- AuBiOSe (space group P4/nmm, No. 129): HSE06 unit cell volume 150.8 Å³, number of atoms in the cell 8, volume per atom 18.85 Å³